r2SCAN+U+rVV10 run on FeVCl6 in C2/c finished: monolayer total magnetic moment = 3 μB per formula unit, geometric thickness of one layer (without vdW radii) = 2.76 Å, stacking period per layer in the parent crystal = 5.80 Å, shortest interlayer contact = 3.63 Å